First-principles data

## Al12Ni7 (P-1)
DFT-r2SCAN results
shortest Ni–Al bond length: 2.38 Å

## LiNbO3-type SnZnO3
DFT-r2SCAN results
ρ: 6.86 g/cm3
E_hull (compound itself excluded from the hull): 32 meV atom⁻¹
E_coh per atom: 4.39 eV per atom